Calculated properties

Formula  Symmetry  Theory  Directionally averaged hole effective mass (harmonic mean) [m_e]
rhombohedral BaPb2P2O8  No. 160  OFR2  2.239